First-principles data

With r2SCAN meta-GGA, we obtain for Ca3Pt8Ag in R3m an energy above hull of 0.0 meV/atom, a cohesive energy of 5.37 eV/atom, a states at Fermi level of 0.58 per eV per atom, an unenhanced Sommerfeld coefficient of 16.6 mJ/(mol K²), a density of 13.56 g/cm³ and a formation energy with spin-orbit coupling of -0.800 eV/atom.
Calculations on Y2HfTaN4 in P2/m with r2SCAN meta-GGA yield an energy above hull of 66 meV/atom, a cohesive energy of 6.97 eV/atom, a states at Fermi level of 0.27 per eV per atom, an unenhanced Sommerfeld coefficient of 5.12 mJ/(mol K²), a density of 9.85 g/cm³ and a formation energy with spin-orbit coupling of -1.754 eV/atom.
With r2SCAN meta-GGA, we obtain for Y2PtCu4Ga3 in P-4m2 an energy above hull of 111 meV/atom, a cohesive energy of 4.30 eV/atom, a states at Fermi level of 0.50 per eV per atom, an unenhanced Sommerfeld coefficient of 11.7 mJ/(mol K²), a density of 8.25 g/cm³ and a formation energy with spin-orbit coupling of -0.495 eV/atom.
Calculations on Sc3Co2Cu in P4/mmm with r2SCAN meta-GGA yield an energy above hull of 0.0 meV/atom, a cohesive energy of 4.54 eV/atom, a states at Fermi level of 0.55 per eV per atom, an unenhanced Sommerfeld coefficient of 7.74 mJ/(mol K²) and a density of 5.44 g/cm³.